Simulation summary

r2SCAN+rVV10, harmonic predicts that LaRhS<sub>3</sub> [#62] (element: Rh) has an RMS displacement of Rh along one axis at 298 K (r2SCAN) of 0.065 Å.